Computed values

Mg4NiPb (Immm) by DFT-r2SCAN => net magnetization 0.00 μB/atom
Rh5Nb2Si (Pbam) by DFT-r2SCAN => unscreened Drude ħω_p 2.52 eV, smallest eigenvalue of the unscreened plasma frequency tensor 2.44 eV, ħω of the lowest plasmon 23.69 eV, percentage of solar radiation absorbed by an opaque slab 43 %, VLT (10 nm film) 13 %, hyperbolic spectral bandwidth Δ(ħω) 0.00 eV
NiAuS2 (P63/mmc) by DFT-HSE06 => theoretical E_gap 0.00 eV
Al2PtCa (Cmcm), lattice fixed to that of BaPtAl2 by DFT-PBEsol => DOS near E_F (about ±0.2 eV) 0.522 states/eV per atom
Ge3As2Se6 (R-3m), As vacancy by DFT-HSE06 => transition level ε(0/-1) measured from the VBM 0.00 eV, transition level ε(0/-1) measured down from the CBM 0.57 eV, transition level ε(-1/-2) measured from the VBM 0.00 eV, transition level ε(-1/-2) measured down from the CBM 0.57 eV, transition level ε(-2/-3) measured from the VBM 0.00 eV, transition level ε(-2/-3) measured down from the CBM 0.57 eV
Ge3Si3C2 (Pmm2), at 6 GPa by HSE12s (remark: doubtful) => theoretical E_gap 0.27 eV
Zr3Rh2Cu (P4/mmm) by DFT-r2SCAN => hyperbolic spectral bandwidth Δ(ħω) 0.00 eV, average interband ε₂ between 800 and 2500 nm 49
CuTaF8 (P21) by r2SCAN+rVV10 => net magnetization 0.00 μB/atom